DD-RSH-CAM gives an As atom occupying a Sn lattice site (As_Sn) in rutile SnO2 (P4_2/mnm) an E_c − ε(+1/0) of 0.03 eV.